Simulation summary

Within DFT (r2SCAN), Mn3Ru4Ga (Pmmm) is found to have a cell volume of 107.0 Å³, a number of formula units Z of 1 and a volume per atom of 13.38 Å³.
Within r²SCAN+rVV10, C22H27Cl2NSn (C2) is found to have a cell volume of 1048 Å³, a number of formula units Z of 2 and a volume per atom of 9.890 Å³.
VO2 (I4_1/amd) was studied in CHGNet 0.3.0 (machine-learned potential), where its cell volume equals 137.3 Å³ and its number of atoms in the cell equals 12.
rock-salt BaTe (Fm-3m) was studied in r²SCAN+D4, where its cell volume (8 atoms) equals 348.4 Å³ and its volume per atom equals 43.55 Å³.
Within DFT (PBEsol), BaSr3Ni4Si4 (I4mm) is found to have a cell volume of 557.8 Å³ and a number of formula units Z of 2.
Within DFT (r2SCAN), Hf6In5Sb (Cmmm) is found to have a cell volume of 514.8 Å³ and a number of atoms in the cell of 24.
Ta4Nb2Mo3W3 (I4/mmm) was studied in MS0, where its cell volume (24 atoms) equals 394.5 Å³.
Within hybrid DFT (HSE06), NaIrSe2 (R-3m) is found to have a cell volume (hexagonal axes, 12 atoms) of 246.0 Å³ and a volume per atom of 20.50 Å³.
Within DFT (r2SCAN), MgNi3P2 (Pmmn) is found to have a cell volume of 449.6 Å³ and a number of atoms in the cell of 36.
Within MACE-MPA-0 (machine-learned potential), Al4PSb2As (I-4) is found to have a cell volume of 406.4 Å³ and a number of formula units Z of 2.
Within DFT (r2SCAN), Y4Co2In5 (P2/m) is found to have a cell volume of 259.3 Å³ and a number of formula units Z of 1.
Within MACE-MPA-0 (machine-learned potential), Rh2AgCu3 (Pm) is found to have a cell volume of 83.09 Å³ and a number of atoms in the cell of 6.
HfMoCu (P4/nmm) was studied in DFT (PBEsol), where its cell volume (Z = 2) equals 94.72 Å³ and its volume per atom equals 15.79 Å³.
Within DFT (PBE), TaVO5 (P21/m) is found to have a cell volume of 185.8 Å³, a number of atoms in the cell of 14 and a volume per atom of 13.27 Å³.
Pd2ZrGa (P6_3/mmc) was studied in DFT (PBE), where its cell volume (8 atoms) equals 139.3 Å³ and its volume per atom equals 17.41 Å³.
Within r²SCAN+rVV10, NaPb14GdS16 (I4/mmm) is found to have a cell volume of 1659 Å³ and a number of formula units Z of 2.